Simulation summary

trirutile zinc tantalate | DFT-r2SCAN | ΔE(VB1–VB2): 0.20 eV